DFT results

Experimentally, Zr (P63/mmc) has a resistivity of 42.4 μΩ cm (hexagonal, 293 K), a resistivity of 41 μΩ cm (α, 293 K) and an electron–phonon coupling constant of 0.41 (empirical value). Within DFT (r2SCAN), α-Zr is found to have a phonon-limited basal-plane resistivity at 300 K of 44.54 μΩ·cm, a phonon-limited resistivity along the c axis at 300 K of 37.80 μΩ·cm, an electron-phonon coupling constant λ of 0.533 and an electron mean free path at 300 K of 3.892 nm.

Within DFT (r2SCAN), trigonal ordered Mg0.6Zn0.4 [P-3m1, #164] is found to have a phonon-limited basal-plane resistivity at 300 K of 7.682 μΩ·cm, a phonon-limited resistivity along the c axis at 300 K of 11.72 μΩ·cm, an electron-phonon coupling constant λ of 0.224 and an electron mean free path at 300 K of 22.42 nm.

Within DFT (PBEsol), Sr2ZnGa3Al4 [P-4m2] (on the lattice of La2ZnGa3Al4) is found to have a phonon-limited basal-plane resistivity at 300 K of 16.48 μΩ·cm, a phonon-limited resistivity along the c axis at 300 K of 99.96 μΩ·cm, an electron-phonon coupling constant λ of 0.333 and an electron mean free path at 300 K of 10.54 nm.

Within DFT (r2SCAN), ZrPdGe2 [P4/nmm] (on the lattice of ZrAuGe2) is found to have a phonon-limited basal-plane resistivity at 300 K of 49.15 μΩ·cm, a phonon-limited resistivity along the c axis at 300 K of 79.40 μΩ·cm, an electron-phonon coupling constant λ of 0.533 and an electron mean free path at 300 K of 3.819 nm.

hexagonal TiVB4 [P6/mmm, #191] (superlattice with 1/1 periodicity) was studied in DFT (PBEsol) (remark: doubtful: two programs disagree under PBEsol), where its phonon-limited basal-plane resistivity at 300 K equals 7.130 μΩ·cm and its phonon-limited resistivity along the c axis at 300 K equals 8.164 μΩ·cm.

Within DFT (r2SCAN), tetragonal LaGa4 [I4/mmm, #139] is found to have a phonon-limited basal-plane resistivity at 300 K of 19.26 μΩ·cm, a phonon-limited resistivity along the c axis at 300 K of 67.67 μΩ·cm, an electron-phonon coupling constant λ of 0.527 and an electron mean free path at 300 K of 7.022 nm.

Experimentally, unstrained Rh (Fm-3m) has a resistivity of 4.5 μΩ cm (273 to 373 K) and an electron–phonon coupling constant of 0.27 (empirical, from tunnelling, Tc and specific heat). Experimentally, unstrained Rh (fcc, Fm-3m) has a resistivity of 4.7 μΩ cm (293 K). Within DFT (r2SCAN), hexagonal Rh [P63/mmc, #194] (+2% biaxial (0001) strain at constant perpendicular cell length) is found to have a phonon-limited basal-plane resistivity at 300 K of 10.70 μΩ·cm, a phonon-limited resistivity along the c axis at 300 K of 9.757 μΩ·cm, an electron-phonon coupling constant λ of 0.525 and an electron mean free path at 300 K of 4.532 nm.

Within DFT (r2SCAN), tetragonal AgLaCuGa2 [I-4m2, #119] (lattice parameters set to MgLaCuGa2 values) is found to have a phonon-limited basal-plane resistivity at 300 K of 36.27 μΩ·cm, a phonon-limited resistivity along the c axis at 300 K of 30.37 μΩ·cm, an electron-phonon coupling constant λ of 0.669 and an electron mean free path at 300 K of 4.325 nm.

Within DFT (r2SCAN), hexagonal MgZnSn [P63mc, #186] is found to have a phonon-limited basal-plane resistivity at 300 K of 29.19 μΩ·cm, a phonon-limited resistivity along the c axis at 300 K of 28.55 μΩ·cm, an electron-phonon coupling constant λ of 0.483 and an electron mean free path at 300 K of 8.533 nm.

Within DFT (PBEsol), tetragonal Cd2ScGe [P4/mmm, #123] (remark: doubtful) is found to have a phonon-limited basal-plane resistivity at 300 K of 10.64 μΩ·cm, a phonon-limited resistivity along the c axis at 300 K of 14.48 μΩ·cm, an electron-phonon coupling constant λ of 0.308 and an electron mean free path at 300 K of 11.90 nm.

hexagonal TaNb2AlB8 [P6/mmm, #191] was studied in DFT (r2SCAN), where its phonon-limited basal-plane resistivity at 300 K equals 13.05 μΩ·cm, its phonon-limited resistivity along the c axis at 300 K equals 21.84 μΩ·cm, its electron-phonon coupling constant λ equals 0.537 and its electron mean free path at 300 K equals 8.226 nm.